DFT results

Q: What does LDA give for YTi₃ in Cmcm, #63 (using the ScTi₃ cell parameters)?
A: The density of states within about 0.2 eV of the Fermi level is 0.983 states/eV per atom.

Task: estimate the r2SCAN result for Mn₄Co₈GeSi₃ in R3̄m, #166 (remark: metallic, and in good metals electrons carry most of the heat).
Answer: bulk over shear modulus 1.87, longitudinal sound speed 7.04 km/s, transverse sound speed 3.93 km/s, mean sound speed 4.38 km/s, Debye temperature 585 K and minimum lattice thermal conductivity 1.7 W/(m K)

Q: What does r2SCAN give for L12 HfAl₃?
A: The reflectance (450 nm) is 50 %, the reflectance (550 nm) is 45 %, the reflectance (633 nm) is 49 % and the reflectance (650 nm) is 51 %.

Task: estimate the DD-r²SCANH with spin-orbit coupling result for AgPtSbS₃ in P2₁2₁2₁, #19.
Answer: computed band gap 1.3 eV

Task: estimate the PET-OMAD-S (machine-learned potential) result for ScSn₂N₃ in P3̄m1, #164 (remark: without LO-TO splitting).
Answer: top optical phonon 480 cm-1

Q: What does r²SCAN+rVV10 give for C₁₄H₁₃Ag₂NO₅P₂ in P1̄, #2?
A: The mean Bader charge (Ag) is 0.70 e, the mean Bader charge (C) is -0.06 e, the mean Bader charge (P) is 3.65 e, the mean Bader charge (O) is -1.52 e, the mean Bader charge (N) is -1.37 e and the mean Bader charge (H) is 0.08 e.

Task: estimate the r2SCAN result for KBr₂ in C2/m, #12 (under biaxial strain of +3% in the (100) plane).
Answer: volume 41 Å³/atom

Task: estimate the r2SCAN result for Cd₂Ru(CN)₆ in P3̄1m, #162.
Answer: electron Frohlich coupling 2.51, electron polaron binding 85 meV, electron polaron mass 1.3 m_e, hole Frohlich coupling 3.67, hole polaron binding 126 meV and hole polaron mass 3.8 m_e

Task: estimate the r2SCAN result for LaAu₂Ge₃ in I4/mmm, #139.
Answer: unscreened plasma energy of free electrons 3.95 eV, least unscreened plasma energy over polarisations 2.19 eV, lowest plasmon 13.40 eV, sunlight absorbed by an opaque piece 41 %, daylight through a 10 nm film 19 % and width of hyperbolic range 0.00 eV

Q: What does r2SCAN give for Ca₂Rh₅Ge₄ in Fmmm, #69?
A: The states at the Fermi level per eV per atom of its element (Ca 3d) is 0.24, the states at the Fermi level per eV per atom of its element (Rh 4d) is 0.46, the states at the Fermi level per eV per atom of its element (Ge 4s) is 0.061 and the states at the Fermi level per eV per atom of its element (Ge 4p) is 0.34.

Task: estimate the r2SCAN result for Y2Pd4AuGe3 in P-4m2.
Answer: plasma frequency 4.45 eV, rms Fermi velocity 4.70 ×10⁵ m/s, resistivity times mean free path 12.4 ×10⁻¹⁶ Ω m², lowest plasma frequency 3.24 eV, highest plasma frequency 4.95 eV and resistivity times mean free path along best axis 9.98 ×10⁻¹⁶ Ω m²

Q: What does r2SCAN give for MgZr₂Al₃ in R3̄m, #166?
A: The unscreened plasma energy of free electrons is 2.76 eV, the least unscreened plasma energy over polarisations is 2.54 eV, the lowest plasmon is 15.66 eV, the sunlight absorbed by an opaque piece is 44 %, the daylight through a 10 nm film is 19 % and the width of hyperbolic range is 0.00 eV.